Computed values

Task: estimate the r2SCAN+rVV10 result for trigonal Ag2EuTe2 (space group P-3m1).
Answer: electron effective mass 0.11 electron masses

Task: estimate the HSE12 result for Cs2AgAuSe2 (space group P-6m2) (remark: doubtful: the gap is so narrow that the bands may be inverted).
Answer: electron effective mass 0.03 electron masses

Task: estimate the r²SCAN result for orthorhombic BaMgMnS3 (space group Cmcm).
Answer: electron effective mass 0.68 electron masses

Q: What does MS2 give for orthorhombic Al3As3In2P2 (space group Imm2)?
A: The electron effective mass is 0.39 electron masses.

Q: What does r²SCAN give for tetragonal MgNa2S4Sn (space group I-4)?
A: The electron effective mass is 0.39 electron masses.

Q: What does SG4 give for tetragonal Mg2Pb2SSe3 (space group P4mm) (+3% isotropic strain within the (110) plane)?
A: The electron effective mass is 0.54 electron masses.

Task: estimate the DFT-LDA result for BaSiO3 (space group Pm-3m) (on the lattice of SrSiO3).
Answer: electron effective mass 0.32 electron masses

Task: estimate the HSE06+D3(BJ) result for triclinic C12H16NiO2Se8 (space group P-1) (remark: doubtful: it relaxed to a cell whose proportions differ from the given one's by over 8%).
Answer: electron effective mass 2.36 electron masses